Computed values

crystal & space group & case & theory & remark & computed band gap [eV] & experimental value \\
\hline
Rb$_{4}$SSe & P4/mmm, #123 & - & DD-RSH-CAM & - & 3.9 & - \\
CsCrSO$_{6}$ & P312, #149 & using the CsMoSO$_{6}$ cell parameters & GW (G₀W₀@r2SCAN) & - & 1.6 & - \\
Au$_{2}$Ag$_{2}$Sn & C2/c, #15 & - & optB86b-vdW & - & 0.0 & - \\
Pt7Ag6 & R-3m & (10-11) surface, 9.0 Å film & HISS & - & 0.0 & - \\
Sc$_{3}$In$_{2}$N$_{5}$ & C2/m, #12 & - & DFT (r2SCAN) & - & 2.0 & - \\
AuSbS & P2$_{1}$3, #198 & - & DFT (r2SCAN) & - & 0.0 & - \\
MgTiO$_{2}$ & P6$_{3}$/mmc, #194 & - & hybrid DFT (HSE06) & - & 1.7 & - \\
LiRuF$_{6}$ & P312, #149 & ε$_{biax}$ = +1% in the (11-20) plane & hybrid DFT (HSE06) & - & 3.5 & - \\
InPOS$_{3}$ & P1, #1 & - & hybrid DFT (HSE06) & - & 3.7 & - \\
Ta$_{2}$VMnCo$_{2}$ & C2/m, #12 & - & r2SCAN+rVV10 & doubtful & 0.0 & - \\
InGaF$_{4}$ & C2/c, #15 & - & hybrid DFT (HSE06) & - & 2.9 & - \\
La$_{2}$TiN$_{3}$H & Immm, #71 & - & hybrid DFT (HSE06) & - & 0.9 & - \\
In2Ga2P3Bi & Cmm2 & - & DFT (LDA) & - & 0.0 & - \\
CsRhP$_{2}$S$_{7}$ & C2, #5 & - & hybrid DFT (HSE06) & - & 2.6 & - \\
LuRhAl & Pnma, #62 & - & DFT (r2SCAN) & - & 0.0 & - \\
Mo$_{3}$Ru & Immm, #71 & - & DFT (r2SCAN) & - & 0.0 & Mo3Ru (A15, Pm-3n): band gap = 0 eV (a metal, no gap) \\